Computed values

GFN1-xTB (tight binding) predicts that GaAs (gallium(III) arsenide) has a unit cell volume (8 atoms) of 193.1 Å³ and a volume per atom of 24.14 Å³.
HSE06 hybrid DFT predicts that Pb2MgGeSe4 (Pmm2) has a volume of the unit cell of 203.9 Å³ and a number of formula units Z of 1.
r2SCAN meta-GGA predicts that Al3Mo8N16 (P6_3/mmc) has a cell volume (Z = 2) of 511.9 Å³.
DFT (PBE) predicts that In2VCS (P-6m2) has a volume of the conventional unit cell of 97.43 Å³, a number of atoms in the cell of 5 and a volume per atom of 19.49 Å³.